MgIrGa4 in C2/m by DFT-r2SCAN -> unit cell volume (24 atoms) 407.3 Å³, volume per atom 16.97 Å³
monoclinic YNbO4 by DFT-r2SCAN -> unit cell volume (Z = 4) 295.4 Å³
CuO in P3_221 by rVV10 -> unit cell volume 59.99 Å³, number of atoms in the cell 6
GaPS3Se in P1 by DFT-PBEsol -> unit cell volume (6 atoms) 137.2 Å³
Cd5Se4Te in I4/mmm by DFT (LDA) -> unit cell volume 458.0 Å³, number of formula units Z 2
HfGeO4 in I-4m2 by DFT-PBE -> unit cell volume 151.2 Å³, number of formula units Z 2
NbMo3WAl in Cm by DFT-r2SCAN -> unit cell volume (12 atoms) 191.6 Å³
LaTiAu2Ga in I-4m2 by DFT-PBEsol -> unit cell volume (10 atoms) 207.4 Å³
Cs3BaF5 in R3m by DFT-r2SCAN -> unit cell volume (hexagonal axes) 685.3 Å³, number of formula units Z 3, volume per atom 25.38 Å³
orthorhombic IrSi by DFT-r2SCAN -> unit cell volume 113.0 Å³, number of atoms in the cell 8, volume per atom 14.13 Å³
Cd3STe2 in Cm by DFT-r2SCAN -> unit cell volume (Z = 4) 761.4 Å³
Cs2S in P-3m1 by r2SCAN+rVV10 -> unit cell volume (3 atoms) 131.9 Å³
high-temperature BaSiO3 by rigid-ion Morse (force field) -> unit cell volume (Z = 4) 329.2 Å³
Sc3InN4 in R-3m by DFT-PBE -> unit cell volume (hexagonal axes, 24 atoms) 284.5 Å³
KLaTiO4 in P4/nmm by DFT-r2SCAN -> unit cell volume (Z = 2) 198.6 Å³
Co2MnWO6 in R3 by r2SCAN+U -> unit cell volume (hexagonal axes) 328.8 Å³, number of atoms in the cell 30, volume per atom 10.96 Å³
YPtSn in P-62m by DFT-r2SCAN -> unit cell volume (9 atoms) 194.9 Å³, volume per atom 21.66 Å³
Sc2MoSi2 in Immm by DFT-r2SCAN -> unit cell volume (10 atoms) 173.4 Å³
K3Ag4Te4 in I-43m by r2SCAN+rVV10 -> unit cell volume (Z = 2) 663.3 Å³
Hf3ZrO8 in P-42m by DFT-PBEsol -> unit cell volume 130.7 Å³, number of atoms in the cell 12
Ag2CdSe4 in I4_1/a by rMS-RPBEl -> unit cell volume 662.2 Å³, number of atoms in the cell 28
HfZn in Pm-3m by PET-OMat-S (machine-learned potential) -> unit cell volume 35.97 Å³, number of atoms in the cell 2
Y2PtSn in P2_1/m by DFT-r2SCAN -> unit cell volume (8 atoms) 200.7 Å³, volume per atom 25.09 Å³
TiCuB in Cmcm by PET-OMAD-S (machine-learned potential) -> unit cell volume (Z = 4) 127.6 Å³